ScTaPt2Ga2 [#26]
functional: r2SCAN
unit cell volume: 196.8 Å³
number of formula units Z: 2

Ni3AgSn2Sb [Cm]
functional: SevenNet-l3i5 (machine-learned potential)
unit cell volume: 247.9 Å³
number of formula units Z: 2

VCr3Pt12 [#229]
functional: PBEsol
unit cell volume: 461.0 Å³
number of atoms in the cell: 32

Sr16CuHf7O32 [#10]
functional: PBE0
unit cell volume (56 atoms): 836.6 Å³

palladium diantimonide [#205]
functional: r²SCAN+rVV10
unit cell volume (12 atoms): 274.9 Å³
volume per atom: 22.91 Å³

ThGeO [#141]
functional: r2SCAN
unit cell volume (24 atoms): 443.3 Å³

Sc4SnGeSe2 [#10]
functional: PET-OMAD-S (machine-learned potential)
unit cell volume (8 atoms): 168.6 Å³

NaLiVO2 [#8]
functional: PBE
unit cell volume: 125.0 Å³
number of formula units Z: 2

Ag2PbHfO4 [#187]
functional: PET-OMat-S (machine-learned potential)
unit cell volume: 137.0 Å³
number of atoms in the cell: 8

Ba4Se2BrCl3 [#8]
functional: r2SCAN
unit cell volume: 704.8 Å³
number of atoms in the cell: 20

KBiTe2 [R-3m]
functional: r²SCAN+rVV10
unit cell volume (hexagonal axes): 436.3 Å³
number of formula units Z: 3
volume per atom: 36.36 Å³

Mg3Pt2Ge2 [#57]
functional: r2SCAN
unit cell volume (Z = 4): 499.0 Å³

ordered Ba0.5Sr0.5O [#166]
functional: r2SCAN
unit cell volume (hexagonal axes): 230.0 Å³
number of atoms in the cell: 12

Sr2PtSeO6 [#87]
functional: PBE
unit cell volume (Z = 2): 259.2 Å³
volume per atom: 12.96 Å³

monoclinic V6C5 [#12]
functional: PET-MAD-S 1.6 (machine-learned potential)
unit cell volume (22 atoms): 215.0 Å³

Re3Se2Te4 [P-6m2]
functional: r²SCAN+rVV10
unit cell volume: 225.8 Å³
number of atoms in the cell: 9

MgGeO3 [Pmma]
functional: PET-OMat-S+D3(BJ) (machine-learned potential)
unit cell volume: 115.3 Å³
number of formula units Z: 2

KFeBr4 [P4/mmm]
functional: SevenNet-l3i5 (machine-learned potential)
unit cell volume (6 atoms): 200.7 Å³

bismuth monoselenide [#194]
functional: LDA
unit cell volume (Z = 2): 106.3 Å³

orthorhombic molybdenum hemicarbide
functional: BEEF-vdW
unit cell volume (Z = 4): 150.6 Å³

GST-124 [#160]
functional: rev-vdW-DF2
unit cell volume (hexagonal axes): 654.8 Å³
number of atoms in the cell: 21

H2SeO3 [P1]
functional: r²SCAN+D3(BJ)
unit cell volume: 127.4 Å³
number of atoms in the cell: 12

FeSi [Pm-3m]
functional: PET-MAD-S 1.6 (machine-learned potential)
unit cell volume (Z = 1): 20.15 Å³

Y4Hf3ZrSb4 [#12]
functional: HSE06
unit cell volume: 600.0 Å³
number of formula units Z: 2
volume per atom: 25.00 Å³

Tl5Ag4Te4 [I4/m]
functional: r2SCAN
unit cell volume: 763.9 Å³
number of formula units Z: 2

Ti2VC [#194]
functional: r2SCAN
unit cell volume: 106.2 Å³
number of formula units Z: 2

LiCr(CO3)2 [#148]
functional: r²SCAN+U
unit cell volume (hexagonal axes, Z = 3): 270.9 Å³

HfNb3C4 [#221]
functional: PBEsol
unit cell volume (Z = 1): 90.10 Å³

Ge2N2S [#139]
functional: HSE06
unit cell volume (10 atoms): 154.9 Å³
volume per atom: 15.49 Å³

K2Pb2O3 [#199]
functional: MACE-MPA-0 (machine-learned potential)
unit cell volume: 644.8 Å³
number of formula units Z: 4

AlB3N3P [#25]
functional: revPBE+D3(BJ)
unit cell volume (8 atoms): 100.9 Å³

iron(III) arsenate [#152]
functional: PBE
unit cell volume (Z = 3): 288.5 Å³